## BaSiCl6 (space group Fm-3m)
PET-MAD-S 1.6 (machine-learned potential) results
lowest zone-centre optic mode frequency (negative when imaginary): -47.09 cm⁻¹

## ordered AlSi0.25Ge0.75P (space group Cm, no. 8), (001) plane strained biaxially by +2%, remaining dimensions unchanged
GGA-PBEsol results
theoretical energy gap: 0.42 eV

## ordered ZnSe0.5Te0.5 (space group P3m1, no. 156), point defect Cl_Te (site 3 of 4), 1/12 substitution
HSE results
remark: doubtful
substitution energy E_sub: 1.13 eV

## C10H8N2S2 (space group C2221, no. 20)
r2SCAN+SOC results
SOC-induced valence-band spin splitting: 0.00 meV
conduction band spin-splitting energy: 0.00 meV

## orthorhombic antiperovskite Ca3SiO (space group Pnma, no. 62), (001) slab, top layer 2 Ca, then Ca, from the bulk band edges
r²SCAN results
remark: The ionisation energy lies outside the usual range, so it may be wrong
CBM depth below vacuum: 1.39 eV

## BaCuAgSb2 (space group P4/nmm, no. 129)
r2SCAN+rVV10 results
electronic DOS at the Fermi energy: 0.35 per eV per atom

## Si2O3S2 (space group C2/c, no. 15)
r²SCAN results
mean atomic volume: 17.4 Å^3/atom

## Li2MnNpCl8 (space group P2/m, no. 10)
r2SCAN+U+rVV10 results
formation energy from the elements: -1.95 eV atom⁻¹

## Zn2CoTeO6 (space group C2/c, no. 15)
r2SCAN+U results
magnitude of the Co quadrupole coupling constant: 101 MHz
highest zero-field quadrupole resonance frequency of the Co nuclei: 21.0 MHz
EFG tensor eigenvalue V_zz for Te: -6.28 ×10²¹ V/m²
asymmetry parameter η of the Te EFG tensor: 0.06

## Sc6BC (space group P2/m, no. 10), (001) plane strained biaxially by +1.6%, remaining dimensions unchanged
GGA-PBEsol results
density of states within about 0.2 eV of the Fermi energy: 1.226 states/eV per atom
E_strained − E_unstrained: 4.868 meV per atom
average in-plane stress (σ_xx + σ_yy)/2 (tensile > 0): 2.645 GPa

## SrTiO3 (space group R-3c), Eu on Sr's site
r2SCAN with HSE06 band edges results
remark: By its imaginary polar vibration the perfect crystal would distort at 0 K, and these numbers are for the undistorted form
zero-phonon line for hole capture in charge state 0: 2.21 eV
Franck–Condon shift for hole capture at charge 0: 0.55 eV
mean phonon energy E_ph for capture of a hole by the 0 charge state: 59 meV
lower-bound estimate of the Huang–Rhys parameter S for hole trapping in charge state 0: 9.4
classical activation energy for non-radiative capture of a hole by the defect with charge 0: 1.24 eV
photoluminescence peak energy for radiative recombination of a valence-band hole with the defect in charge state 0: 1.65 eV

## CrV2O6 (space group C2, no. 5)
r2SCAN+U shifted to the HSE06 gap results
refractive index for 589 nm light polarised at an angle of 55° to the a-axis: 2.25
589 nm refractive index for polarization 34° off the c-axis: 2.36
b-axis refractive index at 589 nm: 2.40